First-principles data

At the r²SCAN with spin–orbit coupling level, SnAuAs (space group C2) (remark: The undoped crystal's own electrons and holes change the coefficient by 10 μV/K or more up to 10¹⁹ per cm³ at 300 K, up to 10²⁰ at 600 K and up to 10²⁰ at 900 K, and the second set's often at heavier doping and lower temperature too. Those values, of which some even have their sign reversed, hang on the gap, and on giving electrons and holes the same relaxation time. r2SCAN usually makes a gap too narrow. HSE06 gives these bands a gap of 0.14 eV) shows a undoped Seebeck coefficient (best conducting, 300 K) of -10 μV/K, a undoped Seebeck coefficient (best conducting, 600 K) of 8 μV/K, a undoped Seebeck coefficient (best conducting, 900 K) of 9 μV/K, a undoped Seebeck coefficient (second, 300 K) of -130 μV/K, a undoped Seebeck coefficient (second, 600 K) of -110 μV/K and a undoped Seebeck coefficient (second, 900 K) of -76 μV/K.

According to r²SCAN with spin–orbit coupling, InBa2SbS5 (space group Cmc2_1) has a undoped Seebeck coefficient (a, 900 K) of -434 μV/K, a undoped Seebeck coefficient (b, 900 K) of 65 μV/K and a undoped Seebeck coefficient (c, 900 K) of 666 μV/K.

At the r²SCAN with spin–orbit coupling level, Bi2Ca2Sr2S (space group I4/mmm) (remark: The undoped crystal's own electrons and holes change the coefficient by 10 μV/K or more up to 10¹⁸ per cm³ at 900 K, and the second set's often at heavier doping and lower temperature too. Those values hang on the gap, and on giving electrons and holes the same relaxation time. r2SCAN usually makes a gap too narrow) shows a undoped Seebeck coefficient (a, 300 K) of -514 μV/K, a undoped Seebeck coefficient (a, 600 K) of -225 μV/K, a undoped Seebeck coefficient (a, 900 K) of -120 μV/K, a undoped Seebeck coefficient (c, 300 K) of 926 μV/K, a undoped Seebeck coefficient (c, 600 K) of 469 μV/K and a undoped Seebeck coefficient (c, 900 K) of 344 μV/K.